SevenNet-l3i5 (machine-learned potential) run on In₅GaN₃Sb₃ [Pmm2] finished: bulk elastic modulus = 55 GPa
r²SCAN run on Y₄Pt₃Si [Pmm2] finished: imaginary part of the interband dielectric function at 3 eV = 12, imaginary part of the interband dielectric function at 5 eV = 8.1
r²SCAN run on BiRhO₃(1 3 0) surface [Cmcm] finished: γ_surf = 0.95 J m⁻²
r²SCAN run on Sc₂MgGe₂ [P4/mbm] finished: temperature coefficient of resistance (TCR) at 300 K = 0.38 % per K, ρ(77 K) = 3.6 μΩ cm, ρ_wire (8 nm, 300 K, best of three axes) = 37 μΩ cm, current-weighted average electron MFP ⟨ℓ⟩ at 300 K = 10 nm, transport relaxation time τtr (Drude model, 300 K) = 21 fs, electronic thermal conductivity from the Wiedemann–Franz law at 300 K = 24 W/(m·K)
r²SCAN+rVV10 run on cubic Mo(100)/monoclinic La₂SiO₅(010) stack finished: d_min (film–substrate) = 2.14 Å, interface dipole = 1.20 eV
r²SCAN+rVV10 run on amorphous B55Ca45 oxide (remark: a learned potential made the glass) finished: amorphous limit of thermal conductivity (Cahill–Pohl) at 300 K = 1.1 W/(m·K), high-temperature minimum thermal conductivity (Cahill model) = 1.3 W/(m·K), longitudinal acoustic (LA) sound velocity vLA = 6.04 km s⁻¹, transverse elastic wave velocity = 3.10 km s⁻¹
r²SCAN run on Co₄Ni₂AlIn₅ [I4/mmm] finished: lowest zone-center optical phonon frequency (negative if imaginary) = 90.30 cm⁻¹
r²SCAN run on CuZn2(AsO4)2 [P-1], at 300 K finished: frequency below which phonons contribute 50% of κL in 100 nm grains = 73 cm⁻¹, frequency below which phonons contribute 90% of κL in 100 nm grains = 195 cm⁻¹
r²SCAN run on alpha-MoSi₂ finished: bare Drude plasma energy = 2.31 eV, smallest principal Drude plasma energy ħω_p = 2.14 eV, interband transition threshold = 0.78 eV, solar-weighted absorptance of an optically thick sample = 56 %, visible light transmission (VLT) through a 10 nm film = 26 %, bandwidth of hyperbolic dispersion = 0.00 eV
r²SCAN+U run on Al₂Ti₃O₅ [C2/m] finished: ΔHf = -2.49 eV/atom
GLLB-SC run on Ti2Si3C5 [P3m1] finished: hole effective mass mh* harmonically averaged over directions = 0.875 mₑ
r²SCAN run on Pt₅Cd [Cmmm] finished: lowest zone-center optical phonon frequency (negative if imaginary) = 89.39 cm⁻¹
r²SCAN run on PbZrO₃ [Amm2] finished: calculated bandgap = 3.12 eV
r²SCAN run on MgCrRh₂ [Fm3̄m] finished: largest spin magnetic moment in an atom-centered sphere = 2.76 μ_B
r²SCAN with spin–orbit coupling run on Rb₂MnFeH₆ [P3̄m1] finished: MAE density = -0.56 MJ/m³, MCA energy = -0.52 meV per magnetic atom, spin magnetisation = 0.39 T
r²SCAN+U run on Ti₅NbO₁₂ [C2/m] finished: volume scaling exponent of the magnetic moment = 1.98, modulus of hydrostatic compression = 219 GPa